- AlCrIn₂O₆ in R3, No. 146: r2SCAN unit cell volume (hexagonal axes, 30 atoms) 317.2 Å³
- Cl₃RbSr in P4/mbm, No. 127: PBEsol unit cell volume (Z = 2) 329.0 Å³
- Ag₂HgSnTe₄ in I-4, No. 82: r²SCAN+rVV10 unit cell volume 533.4 Å³, number of formula units Z 2
- C₂Mn₃N₄O in R-3m, No. 166: r2SCAN unit cell volume (hexagonal axes) 332.1 Å³, number of atoms in the cell 30
- Au₄GaLa₂SnZn₂ in C222, No. 21: r2SCAN unit cell volume (Z = 2) 436.0 Å³, volume per atom 21.80 Å³
- BHf₄Ni in C2/m, No. 12: r2SCAN unit cell volume (48 atoms) 824.6 Å³, volume per atom 17.18 Å³
- AcMgH5 in Cmcm: r2SCAN unit cell volume (Z = 4) 302.4 Å³, volume per atom 10.80 Å³
- BaGeSi in P-6m2, No. 187: r2SCAN unit cell volume (Z = 1) 80.62 Å³
- CdCu₂Pt₄Sc₈Zn in P2/m, No. 10: HSE06 unit cell volume 290.0 Å³, number of atoms in the cell 16
- WRu in P4/mmm: LDA unit cell volume 28.44 Å³, number of formula units Z 1
- HSbSr in R3m, No. 160: r2SCAN unit cell volume (hexagonal axes, Z = 3) 240.2 Å³
- B₂Ni₃O₆ in Pnnm, No. 58: HSE06+D3 (remark: D3 may have made this false) unit cell volume (Z = 2) 196.9 Å³, volume per atom 8.950 Å³
- MgVB3 in Cmcm: r2SCAN unit cell volume 187.0 Å³, number of atoms in the cell 20
- GeBiSbSe4 in I-4m2: PET-OMat-S (machine-learned potential) unit cell volume 384.1 Å³, number of atoms in the cell 14
- MgNb₂Pt₉ in P4/mmm, No. 123: r2SCAN unit cell volume (12 atoms) 186.5 Å³
- O₃RuTi in Cc, No. 9: PBE+U unit cell volume 212.2 Å³, number of formula units Z 4
- ordered Sn₀.₂₅Ge₀.₁₂₅Si₀.₆₂₅ in P3m1, No. 156: PBEsol unit cell volume (8 atoms) 186.0 Å³, volume per atom 23.25 Å³
- F₇GeRb₃ in P4/mbm, No. 127: r2SCAN unit cell volume 377.5 Å³, number of atoms in the cell 22
- Na2BiPuS4 in P2/m: r2SCAN unit cell volume (Z = 1) 191.4 Å³, volume per atom 23.93 Å³
- Ga5N3O3 in Pmm2: r2SCAN unit cell volume (Z = 1) 135.5 Å³
- MgV5Ru6 in Immm: PBEsol unit cell volume (Z = 2) 317.8 Å³
- ZrOSe in P4/nmm: r²SCAN+rVV10 unit cell volume (Z = 2) 89.28 Å³
- Ge₂Hf₄N₃ in P-3m1, No. 164: r2SCAN unit cell volume (Z = 1) 125.6 Å³
- Zr2GeSiO8 in I-4: SevenNet-l3i5+D3(BJ) (machine-learned potential) unit cell volume 247.9 Å³, number of formula units Z 2
- Al₂₃Mo₅Ti₄ in P4/mmm, No. 123: r2SCAN unit cell volume (32 atoms) 487.7 Å³
- Ag₄S₃SeTe₄Y₄ in Cm, No. 8: MACE-MPA-0 (machine-learned potential) unit cell volume (32 atoms) 850.7 Å³, volume per atom 26.58 Å³
- ScBiSbInO6 in R3: r2SCAN unit cell volume (hexagonal axes, Z = 3) 447.3 Å³
- Ag₆In₂Ni₃ in C2/m, No. 12: MACE-MPA-0 (machine-learned potential) unit cell volume 362.7 Å³, number of formula units Z 2
- Br₂NbSe₂ in C2/m, No. 12: HSE06+D3 unit cell volume 522.2 Å³, number of formula units Z 4
- FePtSi₄ in R-3m, No. 166: r2SCAN unit cell volume (hexagonal axes, 18 atoms) 254.6 Å³, volume per atom 14.14 Å³
- CuSeO4 in P-1: r²SCAN+U+rVV10 unit cell volume (12 atoms) 143.5 Å³
- BaCaSeTe in R3m, No. 160: PET-OMAD-S+D3(BJ) (machine-learned potential) unit cell volume (hexagonal axes) 378.6 Å³, number of formula units Z 3